Simulation summary

[r2SCAN] La5Os3FeO16 [P-1] (remark: another spin order may be lower): net magnetic moment per f.u. = 1.15 μB
[r2SCAN] Zn3MoO6 [P1]: net magnetic moment per f.u. = 0.00 μB
[r²SCAN+U] perovskite potassium nickel trifluoride: net magnetic moment per f.u. = 0.00 μB
[r²SCAN+U] CrCu3HoO12Ti3 [P2/c] (remark: 4f moments left out): net magnetic moment per f.u. = 0.00 μB
[r2SCAN] CaGa2Te6W [P-31m]: net magnetic moment per f.u. = 0.00 μB
[r²SCAN+U] CaMn5O24Sr7Ti3 [Cm]: net magnetic moment per f.u. = 3.00 μB
[PBEsol] O4PaTl [P-4m2]: net magnetic moment per f.u. = 0.00 μB
[r²SCAN+rVV10] BaHInSi [R3m]: net magnetic moment per f.u. = 0.00 μB
[r2SCAN] Ba5SrGa4 [C2/m]: net magnetic moment per f.u. = 1.31 μB
[r²SCAN+rVV10] AlBr3La3 [I4_132]: net magnetic moment per f.u. = 0.00 μB
[HSE06] CSeY2 [R-3m]: net magnetic moment per f.u. = 0.00 μB
[r2SCAN] C3Ta2Y [P-3m1]: net magnetic moment per f.u. = 0.00 μB